[r²SCAN] RbKAgF6 (space group Cm), at 300 K: frequency below which heat is carried (50%) = 43 cm-1, frequency below which heat is carried (90%) = 108 cm-1
[r²SCAN] Ba3SiO5 (space group I4/mcm), at 300 K: frequency below which heat is carried (90%) = 349 cm-1